Simulation summary

Within r2SCAN+rVV10, Pm-3m Ca3PN(110) on Fm-3m Li3Sb(110) is found to have a separation work of 0.92 J/m2, a minimum interfacial distance of 2.01 Å and an interfacial dipole energy of -1.87 eV.
TbFeO3 (Pnma, orthorhombic) (temp. 600 K) was studied in r2SCAN+U, where its κ_lat (a axis) equals 2.9 W/m·K, its κ_L,b equals 2.9 W/m·K and its κ_lat (c axis) equals 3.1 W/m·K.
Na5ErMo4O16 (I41/a, tetragonal) was studied in DFT-r2SCAN, where its clamped-ion dielectric permittivity ε(∞) equals 3.14, its lattice contribution to the static dielectric constant equals 4.56, its refr. index equals 1.77, its birefringence Δn equals 0.016, its reflectivity below the band gap equals 0.078 and its α_el equals 36.1 Å³ per formula unit.
V2OF5 (P1, triclinic) was studied in r2SCAN+U, where its second-order elastic constant C24 equals -27.3 GPa, its second-order elastic constant C25 equals 0.6 GPa, its second-order elastic constant C26 equals -2.2 GPa, its second-order elastic constant C34 equals -0.9 GPa, its second-order elastic constant C35 equals -1.1 GPa and its second-order elastic constant C36 equals -1.8 GPa.
SrMn6O11 (Cmc21, orthorhombic) (temp. 300 K) was studied in r2SCAN+U, where its intragranular κ_lat along the a axis (grain size 100 nm) equals 3.9 W/m·K, its lattice thermal conductivity along the b axis within a single 100 nm grain equals 2.5 W/m·K and its phonon thermal conductivity in the c direction inside one 100 nm grain equals 2.6 W/m·K.
Within DFT-r2SCAN, Rb(O2)2 (Cmce) is found to have a formation energy per atom of -0.6 eV atom⁻¹.
Within r2SCAN+rVV10 with HSE06 band edges, orthorhombic KNbO3(010) grown on cubic InP(110) is found to have a VBO (film − the substrate) of -3.32 eV and a CBO (film − the substrate) of -1.41 eV.
Within DFT-r2SCAN, melt-quenched amorphous Ta–Ni (73 at.% Ta and 27 at.% Ni) (remark: a learned potential made the glass; some cells are partly ordered) is found to have a specific electrical resistance at 300 K (Kubo-Greenwood) of 147 uOhm cm.
Within DFT-r2SCAN, La6CoPtAu2 (P21/c) is found to have a formation energy per atom of -0.6 eV atom⁻¹.
A dilute Si dopant in HfB12 (Fm-3m, cubic) was studied in DFT-r2SCAN (remark: it replaces B; with a chemical potential of 0.0 eV for the replaced atom), where its enthalpy of solution from the pure element equals 1.81 eV.
Be2HgZnS4 (Cm) was studied in MACE-MPA-0 (machine-learned potential) (remark: without LO-TO splitting), where its highest optical phonon frequency at Γ equals 541 cm-1.
Within r2SCAN with hybrid band edges, amorphous Ti0.7Zr0.3O2 on InSb (remark: a learned potential made the glass; this method failed its lab check) is found to have an electron tunneling barrier of 1.80 eV and a hole tunneling barrier of 2.793 eV.